formula & symmetry & case & theory & remark & result \\
\hline
SrGeTe$_{2}$ & R-3m & - & TASK & - & mean electron mass 0.28 electron masses \\
NaAlI4 & Pnma & (100) surface, ending in 2 I over Na & r2SCAN+rVV10 & - & outer atoms move out from slab middle (I) 0.10 Å \\
A15 AlMo$_{3}$ & Pm-3n & dilute Ru dopant & r²SCAN & it replaces Mo & heat of solution at saturation 0.62 eV; change of volume -1.9 Å³ per solute atom; strongest binding with a neighbouring vacancy 0.38 eV \\
solid hydrogen peroxide (HO) & - & +2.4% (110) biaxial strain & DFT-LDA & - & lowest optical phonon at the zone centre (negative if imaginary) 127.1 cm⁻¹ \\